First-principles data

At the harmonic phonons in HSE06 (as a correction to r2SCAN's) level, Ta2Ru4ZnSn (I41/amd) (element: Sn) shows a high-to-low edge ratio of the lowest-lying vibrational band gap with the HSE06 hybrid functional (1 for a gapless spectrum) of 1, a ZPE (HSE06) of 33.8 meV per atom, a phonon entropy at 298 K calculated with the HSE06 hybrid functional of 241.6 J/(mol K), a C$_{V}$ (298 K, harmonic, HSE06) of 186.4 J/(mol K), an average vibrational frequency of Sn (HSE06) of 182 cm⁻¹ and an average force constant of tin (HSE06) of 251 N/m.
According to harmonic phonons in HSE06 (as a correction to r2SCAN's), Cs$_{3}$Mg$_{3}$O$_{16}$VW$_{3}$ (R3c) (element: Mg) (remark: relaxed again to a c axis 9% longer than its try's) has a high-to-low edge ratio of the lowest-lying vibrational band gap with the HSE06 hybrid functional (1 for a gapless spectrum) of 1.28, a ZPE (HSE06) of 66.4 meV per atom, a phonon entropy at 298 K calculated with the HSE06 hybrid functional of 738 J/(mol K), a C$_{V}$ (298 K, harmonic, HSE06) of 489 J/(mol K), an average vibrational frequency of Mg (HSE06) of 363 cm⁻¹ and an average force constant of magnesium (HSE06) of 216 N/m.
At the harmonic phonons in HSE06 (as a correction to r2SCAN's, with PBEsol+U's Born charges) level, V2SiO4 (Pnma) (element: V) shows a high-to-low edge ratio of the lowest-lying vibrational band gap with the HSE06 hybrid functional (1 for a gapless spectrum) of 1.03, a ZPE (HSE06) of 82.8 meV per atom, a phonon entropy at 298 K calculated with the HSE06 hybrid functional of 104.3 J/(mol K), a C$_{V}$ (298 K, harmonic, HSE06) of 120.4 J/(mol K), an average vibrational frequency of V (HSE06) of 251 cm⁻¹ and an average force constant of vanadium (HSE06) of 220 N/m.
According to harmonic phonons in HSE06 (as a correction to r2SCAN's), GeO$_{2}$ (I4$_{1}$/amd) (element: Ge) has a high-to-low edge ratio of the lowest-lying vibrational band gap with the HSE06 hybrid functional (1 for a gapless spectrum) of 1.09, a ZPE (HSE06) of 83.5 meV per atom, a phonon entropy at 298 K calculated with the HSE06 hybrid functional of 42.6 J/(mol K), a C$_{V}$ (298 K, harmonic, HSE06) of 50.7 J/(mol K), an average vibrational frequency of Ge (HSE06) of 290 cm⁻¹ and an average force constant of germanium (HSE06) of 451 N/m. Measurements on GeO2 (phase not stated) find a heat capacity of 12.45 cal/(mol K) (298 K). Measurements on GeO2 (tetragonal, P42/mnm) find a standard entropy of 9.5 cal/(mol K) (298 K).
At the harmonic phonons in HSE06 (as a correction to r2SCAN's) level, LiNbO3-type MgO$_{3}$Sn (element: O) shows a high-to-low edge ratio of the lowest-lying vibrational band gap with the HSE06 hybrid functional (1 for a gapless spectrum) of 1.16, a ZPE (HSE06) of 72.0 meV per atom, a phonon entropy at 298 K calculated with the HSE06 hybrid functional of 80.0 J/(mol K), a C$_{V}$ (298 K, harmonic, HSE06) of 92.5 J/(mol K), a phonon band centre ω$_{av}$ of O at the HSE06 level of 464 cm⁻¹ and an average force constant of oxygen (HSE06) of 225 N/m.
According to harmonic phonons in HSE06 (as a correction to r2SCAN's), hexagonal Li2O2 (P63/mmc) (element: Li) has a high-to-low edge ratio of the lowest-lying vibrational band gap with the HSE06 hybrid functional (1 for a gapless spectrum) of 1.27, a ZPE (HSE06) of 74.7 meV per atom, a phonon entropy at 298 K calculated with the HSE06 hybrid functional of 60.8 J/(mol K), a C$_{V}$ (298 K, harmonic, HSE06) of 73.2 J/(mol K), an average vibrational frequency of Li (HSE06) of 402 cm⁻¹ and an average force constant of lithium (HSE06) of 74 N/m. When Li2O2 (P63/mmc) is measured, the standard entropy is 56.48 J/(mol K) (298 K) and the heat capacity is 70.67 J/(mol K) (298 K).
At the harmonic phonons in HSE06 (as a correction to r2SCAN's) level, zircon O$_{4}$ScV (element: V) shows a high-to-low edge ratio of the lowest-lying vibrational band gap with the HSE06 hybrid functional (1 for a gapless spectrum) of 1.49, a ZPE (HSE06) of 75.4 meV per atom, a phonon entropy at 298 K calculated with the HSE06 hybrid functional of 109.8 J/(mol K), a C$_{V}$ (298 K, harmonic, HSE06) of 108.6 J/(mol K), an average vibrational frequency of V (HSE06) of 438 cm⁻¹ and an average force constant of vanadium (HSE06) of 849 N/m.
According to harmonic phonons in HSE06 (as a correction to r2SCAN's), Be$_{10}$O$_{16}$Si$_{3}$ (P$\bar{4}$) has a high-to-low edge ratio of the lowest-lying vibrational band gap with the HSE06 hybrid functional (1 for a gapless spectrum) of 1, a ZPE (HSE06) of 112.7 meV per atom, a phonon entropy at 298 K calculated with the HSE06 hybrid functional of 235 J/(mol K) and a C$_{V}$ (298 K, harmonic, HSE06) of 383 J/(mol K).
According to harmonic phonons in HSE06 (as a correction to r2SCAN's), chalcopyrite-type LiN$_{2}$P has a high-to-low edge ratio of the lowest-lying vibrational band gap with the HSE06 hybrid functional (1 for a gapless spectrum) of 1.1, a ZPE (HSE06) of 108.6 meV per atom, a phonon entropy at 298 K calculated with the HSE06 hybrid functional of 38.8 J/(mol K) and a C$_{V}$ (298 K, harmonic, HSE06) of 56.4 J/(mol K).
At the harmonic phonons in HSE06 (as a correction to r2SCAN's) level, B$_{2}$O$_{5}$Si (P2$_{1}$2$_{1}$2$_{1}$) shows a high-to-low edge ratio of the lowest-lying vibrational band gap with the HSE06 hybrid functional (1 for a gapless spectrum) of 1.01, a ZPE (HSE06) of 125.1 meV per atom, a phonon entropy at 298 K calculated with the HSE06 hybrid functional of 71.2 J/(mol K) and a C$_{V}$ (298 K, harmonic, HSE06) of 97.6 J/(mol K).
At the harmonic phonons in HSE06 (as a correction to r2SCAN's) level, Cd$_{4}$MgO$_{5}$ (C2/m) (element: Mg) shows a high-to-low edge ratio of the lowest-lying vibrational band gap with the HSE06 hybrid functional (1 for a gapless spectrum) of 1, a ZPE (HSE06) of 46.4 meV per atom, a phonon entropy at 298 K calculated with the HSE06 hybrid functional of 257 J/(mol K), a C$_{V}$ (298 K, harmonic, HSE06) of 217 J/(mol K), an average vibrational frequency of Mg (HSE06) of 260 cm⁻¹ and an average force constant of magnesium (HSE06) of 104 N/m.
According to harmonic phonons in HSE06 (as a correction to r2SCAN's), Be$_{3}$O$_{5}$Si (P$\bar{1}$) has a high-to-low edge ratio of the lowest-lying vibrational band gap with the HSE06 hybrid functional (1 for a gapless spectrum) of 1, a ZPE (HSE06) of 111.9 meV per atom, a phonon entropy at 298 K calculated with the HSE06 hybrid functional of 85.5 J/(mol K) and a C$_{V}$ (298 K, harmonic, HSE06) of 121.5 J/(mol K).